[DFT-r2SCAN] Y5RhGa2 (Pbam): average Bader charge of Y = 1.43 e, average Bader charge of Rh = -2.72 e, average Bader charge of Ga = -2.21 e
[DFT-r2SCAN] tetragonal RuIn3 (#136), (111) surface plane, a half-occupied layer of In termination above In: surface energy = 1.1 J m-2